First-principles data

1. CdZnSe$_2$ in No. 8: r2SCAN+rVV10 unit cell volume 403.5 Å³, number of atoms in the cell 16
2. Ra5Po4S in Immm: r2SCAN+rVV10 unit cell volume 933.0 Å³, number of atoms in the cell 20
3. LaZnAl in No. 12: DFT-r2SCAN volume of the conventional unit cell 281.7 Å³, number of formula units Z 4, volume per atom 23.48 Å³
4. CsRb$_2$Au$_3$Sb$_2$ in No. 166: DFT-PBEsol unit cell volume (hexagonal axes, 24 atoms) 787.2 Å³
5. InGa$_4$AlP$_6$ in No. 156: DFT (LDA) cell volume V (12 atoms) 249.5 Å³, volume per atom 20.79 Å³
6. Al$_3$PAs$_2$ in No. 44: revPBE unit-cell volume (Z = 2) 276.1 Å³, volume per atom 23.01 Å³
7. bismuthinite (Bi$_2$S$_3$) in No. 62: PET-OMat-S+D3(BJ) (machine-learned potential) unit-cell volume 483.2 Å³, number of atoms in the cell 20
8. rock-salt BaS in Fm-3m: r2SCAN+rVV10 unit-cell volume (8 atoms) 261.2 Å³
9. 1T-TaS$_2$: DFT (LDA) cell volume 53.19 Å³, number of formula units Z 1, volume per atom 17.73 Å³
10. La$_2$W$_{19}$O$_{57}$ in No. 2: r2SCAN+U unit-cell volume (Z = 1) 1062 Å³
11. WSO$_6$ in No. 99: SevenNet-l3i5 (machine-learned potential) conventional cell volume (Z = 1) 96.04 Å³
12. Nb$_2$Au in No. 140: MACE-MPA-0 (machine-learned potential) cell volume 221.4 Å³, number of formula units Z 4
13. Ag8Ge in I4/mmm: DFT-PBEsol conventional cell volume 300.1 Å³, number of formula units Z 2
14. KOCN in No. 164: DFT-r2SCAN unit cell volume 158.0 Å³, number of atoms in the cell 8
15. Ti$_2$CuZn in No. 65: PET-OMat-S (machine-learned potential) unit cell volume 120.9 Å³, number of formula units Z 2
16. Ta4W2Ti3 in P-3m1: DFT-r2SCAN unit cell volume 153.8 Å³, number of formula units Z 1
17. monoclinic HfO$_2$: DFT-PBE unit cell volume 140.0 Å³, number of atoms in the cell 12, volume per atom 11.67 Å³
18. TiRh in No. 123: DFT-PBEsol cell volume V 28.86 Å³, number of atoms in the cell 2
19. MAX-phase Nb$_2$GaC: rVV10 unit cell volume (8 atoms) 118.7 Å³
20. Al5Sb3As2 in C2: DFT-HSE06 unit cell volume 531.2 Å³, number of formula units Z 2, volume per atom 26.56 Å³
21. KOH·4H$_2$O in No. 38: r2SCAN+rVV10 volume of the unit cell 232.8 Å³, number of formula units Z 2, volume per atom 7.760 Å³
22. rock-salt InN: MACE-MPA-0 (machine-learned potential) conventional cell volume 103.5 Å³, number of atoms in the cell 8, volume per atom 12.93 Å³
23. Ca$_2$Mg$_3$Ag in No. 194: DFT-r2SCAN unit cell volume 311.5 Å³, number of atoms in the cell 12
24. SnO$_2$ in No. 164: PBE+D3(BJ) conventional cell volume 41.02 Å³, number of atoms in the cell 3
25. MnPd$_8$ in No. 139: DFT-r2SCAN volume of the unit cell (18 atoms) 268.3 Å³
26. Cu2HgSiSe2Te2 in Fmm2: PET-MAD-S 1.6 (machine-learned potential) unit cell volume (32 atoms) 810.2 Å³
27. SnGe in No. 160: PBE+D3 unit-cell volume (hexagonal axes, 30 atoms) 909.3 Å³
28. SbTeCl in No. 62: r2SCAN+rVV10 cell volume (12 atoms) 359.0 Å³, volume per atom 29.92 Å³
29. Ba2CaZr2O7 in Cmc21: DFT-r2SCAN unit cell volume 735.8 Å³, number of atoms in the cell 48
30. Tl$_2$Mg$_3$Te$_4$ in No. 72: r2SCAN+rVV10 volume of the unit cell 1198 Å³, number of formula units Z 4
31. Ac3AgSnS7 in P21: DFT-HSE06 unit-cell volume 637.4 Å³, number of formula units Z 2
32. layered perovskite Sr$_2$Nb$_2$O$_7$ in No. 36: PBE0 unit cell volume 609.8 Å³, number of formula units Z 4